Pt₇SnSi₂ (space group I4/mmm, No. 139) by r2SCAN → conventional cell volume (20 atoms) 315.6 Å³
L12 niobium trialuminide by HSE06 → conventional cell volume (4 atoms) 62.43 Å³
cesium tetrafluoroaluminate (space group P4/mmm, No. 123) by r2SCAN → conventional cell volume 89.87 Å³, number of atoms in the cell 6, volume per atom 14.98 Å³
cubic Laves phase ZrCo₂ by MACE-MPA-0 (machine-learned potential) → conventional cell volume (Z = 8) 333.3 Å³
Fe₃Co₃Si₂ (space group Pmmm, No. 47) by r2SCAN → conventional cell volume 87.36 Å³, number of atoms in the cell 8
SiSn (space group Amm2, No. 38) by PBEsol → conventional cell volume 428.5 Å³, number of formula units Z 8
Ba3ZnO4 (space group Pnma) by r2SCAN → conventional cell volume 617.3 Å³, number of atoms in the cell 32
NaLaIn2Cl6 (space group R3) by B3PW91 → conventional cell volume (hexagonal axes, 30 atoms) 1003 Å³
BaAuFeAs2 (space group F222) by PBE → conventional cell volume 461.8 Å³, number of formula units Z 4
HfTiN₂ (space group P4/mmm, No. 123) by PBEsol → conventional cell volume (4 atoms) 41.78 Å³
Sc5Ag4Al (space group P4/mmm) by r2SCAN → conventional cell volume (Z = 1) 198.3 Å³
Zr₂SSe₂Te (space group P3m1, No. 156) by rVV10 → conventional cell volume (6 atoms) 160.1 Å³
Zr3NbIn2 (space group Cmmm) by r2SCAN → conventional cell volume (Z = 4) 517.0 Å³
In₄Hf₃O₁₂ (space group P-1, No. 2) by r2SCAN → conventional cell volume 233.5 Å³, number of atoms in the cell 19, volume per atom 12.29 Å³
Li2AuSb (space group F-43m) by MACE-MPA-0 (machine-learned potential) → conventional cell volume 287.5 Å³, number of formula units Z 4
Cs₂AgSb (space group Cmcm, No. 63) by r2SCAN → conventional cell volume 680.3 Å³, number of atoms in the cell 16
Cu₃BeO₄ (space group P4₂/mmc, No. 131) by r2SCAN+U → conventional cell volume 155.5 Å³, number of atoms in the cell 16
Y₇ThB₁₆ (space group P6/mmm, No. 191) by LDA → conventional cell volume (Z = 1) 281.8 Å³
Ru₂Pt (space group P6₃/mmc, No. 194) by r2SCAN+SOC → conventional cell volume 84.82 Å³, number of atoms in the cell 6
NaMgAlIrO₆ (space group C2, No. 5) by r2SCAN+rVV10 → conventional cell volume (Z = 2) 246.2 Å³, volume per atom 12.31 Å³
BaIr₂Sn₂ (space group I4/mmm, No. 139) by HSE06 → conventional cell volume (10 atoms) 237.5 Å³, volume per atom 23.75 Å³
Ca3La2Pb3 (space group P63/mcm) by PBE → conventional cell volume (16 atoms) 565.4 Å³
Pt₇Cu (space group Fm-3m, No. 225) by r2SCAN → conventional cell volume 475.5 Å³, number of formula units Z 4, volume per atom 14.86 Å³
Sr₂FeSO₆ (space group Fm-3m, No. 225) by PBEsol → conventional cell volume (Z = 4) 432.7 Å³